crystal & symmetry & theory & net magnetic moment [μB per formula unit] \\
\hline
FeGe$_3$La & I4mm & r2SCAN meta-GGA & 1.19 \\